r2SCAN gives CaNb2O(P4O13)(P2O7) (space group #12) an energy above hull (E_hull) of 0.0 meV/atom, an E_coh per atom of 5.75 eV atom⁻¹ and a calculated density of 2.83 g/cc. r2SCAN+rVV10 gives Ba10Sn5Te14S6 (space group #6) an energy above hull (E_hull) of 2 meV/atom, an E_coh per atom of 4.10 eV atom⁻¹, a calculated density of 5.04 g/cc and a heat of formation with spin-orbit effects included of -1.441 eV atom⁻¹.